Calculated properties

According to r2SCAN+U, VSb(PO4)2 (No. 11) has a B/G ratio of 1.84, a speed of sound (longitudinal) of 4.96 km s⁻¹, a transverse wave speed cT of 2.78 km s⁻¹, a Debye-averaged speed of sound of 3.10 km s⁻¹, a Debye temp. of 392 K and a minimum lattice thermal conductivity of 1.1 W/m·K.
At the r2SCAN+rVV10 level, RhPCl2 (No. 156) shows a B/G ratio of 2.13, a speed of sound (longitudinal) of 3.98 km s⁻¹, a transverse wave speed cT of 2.14 km s⁻¹, a Debye-averaged speed of sound of 2.39 km s⁻¹, a Debye temp. of 263 K and a minimum lattice thermal conductivity of 0.63 W/m·K.
According to DFT (r2SCAN), Rh2CuZn3 intermetallic (No. 65) (remark: metallic, and in good metals electrons carry most of the heat) has a B/G ratio of 2.37, a speed of sound (longitudinal) of 5.22 km s⁻¹, a transverse wave speed cT of 2.71 km s⁻¹, a Debye-averaged speed of sound of 3.03 km s⁻¹, a Debye temp. of 384 K and a minimum lattice thermal conductivity of 1.1 W/m·K.
According to DFT (r2SCAN), Pd2In2Al intermetallic (No. 164) (remark: metallic, and in good metals electrons carry most of the heat) has a B/G ratio of 2.30, a speed of sound (longitudinal) of 4.69 km s⁻¹, a transverse wave speed cT of 2.46 km s⁻¹, a Debye-averaged speed of sound of 2.75 km s⁻¹, a Debye temp. of 310 K and a minimum lattice thermal conductivity of 0.77 W/m·K.